DFT results

Task: estimate the LDA result for Hf1 K1 O6 Ti1 Y1 (F-43m, #216).
Answer: volume 12 Å³/atom

Q: What does G₀W₀@r2SCAN (with r2SCAN's spin-orbit coupling added) give for Ba3 C3 Co1 N3 (P6_3/m, #176)?
A: The calculated least direct gap by G0W0 with spin-orbit coupling is 2.00 eV and the calculated excess of the least direct gap over the band gap by G0W0 with spin-orbit coupling is 0.57 eV.

Q: What does r2SCAN give for B2 Cr2 Si1 (Cmmm, #65)?
A: The elastic constant (C11) is 552 GPa, the elastic constant (C12) is 163 GPa, the elastic constant (C13) is 160 GPa, the elastic constant (C22) is 610 GPa, the elastic constant (C23) is 160 GPa and the elastic constant (C33) is 495 GPa.

Q: What does optB88-vdW give for Co1 Pd5 (Cmmm, #65)?
A: The calculated band gap is 0.0 eV.

Task: estimate the r2SCAN result for K4 N8 Np1 Pa3 (R-3m, #166).
Answer: electron mass (in the ab plane) 4.6 m_e and electron mass (along c) 21 m_e

Q: What does r2SCAN give for Y2Au3Al (Fmmm)?
A: The plasma frequency is 4.47 eV, the rms Fermi velocity is 5.03 ×10⁵ m/s, the resistivity times mean free path is 13.7 ×10⁻¹⁶ Ω m², the lowest plasma frequency is 4.24 eV, the highest plasma frequency is 4.81 eV and the resistivity times mean free path along best axis is 11.5 ×10⁻¹⁶ Ω m².

Task: estimate the r2SCAN+rVV10 result for KYZnSe3 (Cmcm).
Answer: electrons per atom (filled shells, K 3p) 6.0, band centre from the valence band top (filled shells, K 3p) -13.28 eV, electrons per atom (filled shells, Y 4d) 1.8, electrons per atom (filled shells, Zn 3d) 10, band centre from the valence band top (filled shells, Zn 3d) -6.46 eV and electrons per atom (filled shells, Se 4p) 4.9

Q: What does r2SCAN+rVV10 give for Ta(110)/Sb2Te3(0001)?
A: The shortest distance across is 2.72 Å and the interface dipole is 0.44 eV.